Calculated properties

rock-salt NaF (space group Fm-3m); r²SCAN+D3(BJ); cell volume V: 95.96 Å³; number of formula units Z: 4
Bi2ScSe4Cl (space group C2/m); r²SCAN+rVV10; unit-cell volume (16 atoms): 413.1 Å³; volume per atom: 25.82 Å³
Li2CdSe2 (space group P42/nmc); r²SCAN+rVV10; volume of the unit cell: 221.1 Å³; number of formula units Z: 2
CuAlO2 (space group R3m); MACE-MPA-0 (machine-learned potential); volume of the unit cell (hexagonal axes, 12 atoms): 138.8 Å³
Ba4Mg3Cu (space group P4/mmm); rMS-RPBEl; unit cell volume (8 atoms): 317.4 Å³
PtAl7 (space group Cmmm); DFT-PBE; cell volume V: 254.4 Å³; number of formula units Z: 2
Sc5YN6 (space group Pmmm); DFT-PBEsol; unit cell volume (12 atoms): 140.7 Å³
LaCrRuP2 (space group I-4m2); DFT-r2SCAN; cell volume V (10 atoms): 177.5 Å³
CrNb3Se6 (space group P6322); DFT-r2SCAN; unit cell volume: 406.4 Å³; number of atoms in the cell: 20; volume per atom: 20.32 Å³
YNi4In6 (space group P-6m2); DFT-r2SCAN; volume of the unit cell: 201.7 Å³; number of formula units Z: 1
B2 PdAl (space group Pm-3m); EAM (force field); unit cell volume: 32.17 Å³; number of atoms in the cell: 2
CaYAu2Ge2 (space group P-3m1); HSEsol; volume of the conventional unit cell (6 atoms): 126.0 Å³